compound & symmetry & method & result \\
\hline
MgSiO₃ post-perovskite & Cmcm & WC & unit cell volume (20 atoms) 165.1 Å³; volume per atom 8.257 Å³ \\
K2IrF6 & P-3m1 & PBEsol & conventional cell volume (Z = 1) 133.1 Å³ \\